r²SCAN run on Pb2ZrTiO6 (Fm-3m) finished: unit-cell volume = 528.7 Å³, number of atoms in the cell = 40
r2SCAN+U run on triclinic LiCrV(P2O7)2 (P1) finished: volume of the conventional unit cell (Z = 1) = 251.2 Å³, volume per atom = 11.96 Å³
LDA run on NbMoNiAl (F-43m) finished: volume of the conventional unit cell = 226.5 Å³, number of atoms in the cell = 16, volume per atom = 14.16 Å³
r²SCAN run on D022 TaGa3 finished: volume of the conventional unit cell (8 atoms) = 124.4 Å³, volume per atom = 15.55 Å³
AM05 run on rhombohedral indium lead antimonide InPbSb2 (R-3m) finished: unit cell volume (hexagonal axes, Z = 3) = 352.4 Å³
EAM (force field) run on TiAg5 (P4/mmm) finished: unit cell volume = 103.7 Å³, number of atoms in the cell = 6
GGA-PBEsol run on hexagonal Li3Sb (P63/mmc) finished: conventional cell volume = 154.2 Å³, number of formula units Z = 2
r²SCAN run on Cr3B4 (Immm) finished: volume of the conventional unit cell = 112.1 Å³, number of formula units Z = 2, volume per atom = 8.010 Å³
GGA-PBEsol run on monoclinic intermetallic Pt5Ni7 (Cm) finished: unit cell volume (24 atoms) = 299.2 Å³
GGA-PBEsol run on rhombohedral TiSiC2 (R3m) finished: volume of the conventional unit cell (hexagonal axes, Z = 3) = 139.0 Å³
r2SCAN+D3(BJ) run on LiLa2NbO6 (P21/c) finished: unit cell volume = 254.2 Å³, number of atoms in the cell = 20
r2SCAN+rVV10 run on monoclinic Pb3Te2I2 (C2/m) finished: unit cell volume (Z = 2) = 541.2 Å³